Calculations on HfGeO4 (I41/amd) with DFT-r2SCAN yield a unit cell volume (Z = 4) of 278.5 Å³.
Calculations on Zn5SSe3Te (Imm2) with RPBE yield a unit cell volume of 517.8 Å³ and a number of atoms in the cell of 20.
With DFT-PBE, we obtain for WNb3 (R-3m) a unit cell volume (hexagonal axes, 12 atoms) of 209.2 Å³.
With r²SCAN+rVV10, we obtain for Ag3SnF7 (Cm) a unit cell volume (Z = 2) of 302.5 Å³ and a volume per atom of 13.75 Å³.
With DFT-PBE, we obtain for In2AlP3 (P3m1) a unit cell volume of 146.6 Å³, a number of formula units Z of 1 and a volume per atom of 24.43 Å³.
Calculations on HgCdTeS (R3m) with HSE06+D3 yield a unit cell volume (hexagonal axes) of 346.4 Å³ and a number of formula units Z of 3.
With r²SCAN+rVV10, we obtain for Tl3Ac2UTe6 (C2/m) a unit cell volume (24 atoms) of 922.8 Å³ and a volume per atom of 38.45 Å³.
With SCAN+rVV10, we obtain for Al2InSi3C3N3 (P31m) a unit cell volume (Z = 1) of 131.8 Å³.
With SevenNet-l3i5 (machine-learned potential), we obtain for Cd4STe3 (Pmm2) a unit cell volume of 268.6 Å³ and a number of atoms in the cell of 8.
With DFT-r2SCAN, we obtain for YbAgPb (P-62m) a unit cell volume (Z = 3) of 225.5 Å³.
Calculations on wurtzite-stannite copper cadmium germanium sulfide with DFT-r2SCAN yield a unit cell volume of 316.6 Å³ and a number of atoms in the cell of 16.
Calculations on HgCd4O5 (I4/m) with DFT-r2SCAN yield a unit cell volume of 266.0 Å³ and a number of formula units Z of 2.